compound; space group; method; result
LaCd3Al2; P6/mmm; PET-OMat-S (machine-learned potential); "shear modulus (VRH average) 20.40 GPa; VRH Young's modulus 54.54 GPa; single-crystal elastic constant C11 76.80 GPa; single-crystal elastic constant C12 48.91 GPa; single-crystal elastic constant C13 37.22 GPa; single-crystal elastic constant C33 101.3 GPa"
gallium aluminum selenide GaAlSe3; Cmc2_1; rev-vdW-DF2; "shear modulus (VRH average) 15.35 GPa; VRH Young's modulus 40.21 GPa; maximum zone-centre phonon frequency ω_max of the modelled cell 388.8 cm^-1; ν (Hill average) 0.309"
Fe2Ni7; P-62m; EAM (force field); "shear modulus (VRH average) 36.21 GPa; VRH Young's modulus 102.5 GPa; single-crystal elastic constant C11 365.1 GPa; single-crystal elastic constant C12 188.3 GPa; single-crystal elastic constant C13 99.58 GPa; single-crystal elastic constant C33 333.4 GPa"
intermetallic Mo2Ni7; C2/m; SevenNet-l3i5 (machine-learned potential); "shear modulus (VRH average) 61.15 GPa; VRH Young's modulus 166.9 GPa; ν (Hill average) 0.365; polycrystalline P-wave velocity 5.502 km s⁻¹; polycrystalline transverse sound velocity 2.540 km s⁻¹; elastic-constant Debye temperature TD 374.9 K"